* NbSb (Cmcm, no. 63): r²SCAN ratio of absorption cross-section to particle volume for a small sphere suspended in water at wavelengths of 400 to 700 nm 12 μm²/μm³, ratio of absorption cross-section to particle volume for a small sphere suspended in water at wavelengths of 700 to 1350 nm 4.6 μm²/μm³
* wurtzite gallium(III) nitride, Cd_Ga-Ge_Ga pair: r²SCAN relative energy of the most stable configuration found at 4.5 Å separation (q = 0, closest pair set to zero) 0.20 eV
* Ca₃Cu₄(010) (Immm, no. 71): r²SCAN workfunction 2.75 eV
* Bi2Cu2O2SeS (P4mm): r2SCAN with spin–orbit coupling (remark: The undoped crystal's own electrons and holes change the coefficient by 10 μV/K or more up to 10¹⁸ per cm³ at 300 K, up to 10¹⁹ at 600 K and up to 10²⁰ at 900 K, and the second set's often at heavier doping and lower temperature too. Those values, of which some even have their sign reversed, hang on the gap, and on giving electrons and holes the same relaxation time. r2SCAN usually makes a gap too narrow. HSE06 gives these bands a gap of 0.82 eV) undoped Seebeck coefficient at 300 K in the density-of-states scattering model -503 uV/K, undoped Seebeck coefficient at 600 K in the density-of-states scattering model -238 uV/K, undoped Seebeck coefficient at 900 K in the density-of-states scattering model -166 uV/K
* chalcopyrite copper gallium telluride, +3% strain applied along the [100] axis: LDA volume per atom 26.1 A^3/atom
* Na3MnIn3Cl8 (R-3m): r2SCAN+U+rVV10 volume per atom 26.9 A^3/atom
* C₈H₂₀Cu₃N₂O₁₄P₄ (P1̄, no. 2): r2SCAN+rVV10 Cu a-axis RMS displacement at 298 K 0.116 angstrom, rms displacement of Cu along the b axis at 298 K 0.085 angstrom, root-mean-square displacement of copper along the c axis at 298 K 0.105 angstrom, C a-axis RMS displacement at 298 K 0.138 angstrom, rms displacement of C along the b axis at 298 K 0.128 angstrom, root-mean-square displacement of carbon along the c axis at 298 K 0.150 angstrom
* Ca4GeN4 (P21/c), Ca vacancy, site 4e at 0.35 0.66 0.23: HSE ε(2+/+) − E_v 0.89 eV, E_c − ε(2+/+) 1.57 eV, ε(-/2-) − E_v 1.09 eV, E_c − ε(-/2-) 1.37 eV
* IrRhTaV (I4̄m2, no. 119): r²SCAN mean combined spin moment of each V atom and the polarization it induces 1.7 μ_B
* As₃Tc₂ (P1̄, no. 2): r²SCAN real dielectric function ε_1(633 nm) 14, dielectric loss factor ε″ at 633 nm wavelength 16
* germanium tetrahydride (GeH₄) (P2₁2₁2₁, no. 19): r2SCAN+rVV10 shifted to the HSE06 gap direct-transition absorption onset at α = 1 × 10⁴ cm⁻¹ 7.25 eV, theoretical energy difference ΔE (absorption onset minus band gap) 0.03 eV, direct-transition absorption onset at α = 10 × 10⁴ cm⁻¹ 7.66 eV, optical absorption coefficient for vertical transitions at a wavelength of 589 nm 0.00 per μm, ideal PCE at 0.5 μm absorber thickness (direct transitions only) 0.0 %
* a-Si₀.₇₈Al₀.₂₂O₀.₅₁₅N₀.₉₁₆: r2SCAN+rVV10 (remark: a learned potential made the glass) mass density 2.89 g/cm3